According to r2SCAN+rVV10, amorphous 94.7HfO2–5.3La2O3 (mol%) (remark: a learned potential made the glass; this method failed its lab check; its conductivities tend to be low) has a Allen-Feldman thermal conductivity at 300 K of 0.830 W/(m K) and a thermal diffusivity at 300 K of 0.334 mm²/s.
At the r2SCAN+rVV10 level, amorphous Hf87Si13 oxynitride with 31% N (remark: a learned potential made the glass; this method failed its lab check; its conductivities tend to be low) shows a Allen-Feldman thermal conductivity at 300 K of 0.789 W/(m K) and a thermal diffusivity at 300 K of 0.320 mm²/s.
At the r2SCAN+rVV10 level, amorphous 35.1Ga2O3–37.8GeO2–27WO3 (mol%) (remark: a learned potential made the glass; the cells have voids; this method failed its lab check; its conductivities tend to be low) shows a Allen-Feldman thermal conductivity at 300 K of 0.564 W/(m K) and a thermal diffusivity at 300 K of 0.272 mm²/s.
At the r2SCAN+rVV10 level, amorphous Al0.39Si0.31Hf0.21Zr0.09O0.722N0.722 (remark: a learned potential made the glass; this method failed its lab check; its conductivities tend to be low) shows a Allen-Feldman thermal conductivity at 300 K of 0.906 W/(m K) and a thermal diffusivity at 300 K of 0.395 mm²/s.
According to r2SCAN+rVV10, amorphous Zr0.42Al0.3Hf0.28O1.586N0.176 (remark: a learned potential made the glass; this method failed its lab check; its conductivities tend to be low) has a Allen-Feldman thermal conductivity at 300 K of 0.944 W/(m K) and a thermal diffusivity at 300 K of 0.374 mm²/s.
According to r2SCAN+rVV10, amorphous 62.3ZnO–19.8In2O3–18SiO2 (mol%) (remark: a learned potential made the glass; this method failed its lab check; its conductivities tend to be low) has a Allen-Feldman thermal conductivity at 300 K of 0.707 W/(m K) and a thermal diffusivity at 300 K of 0.280 mm²/s.
At the r2SCAN+rVV10 level, amorphous 61.3Al2O3–16.8ZrO2–15.1SiO2–6.7Li2O (mol%) (remark: a learned potential made the glass; this method failed its lab check; its conductivities tend to be low) shows a Allen-Feldman thermal conductivity at 300 K of 1.28 W/(m K) and a thermal diffusivity at 300 K of 0.532 mm²/s.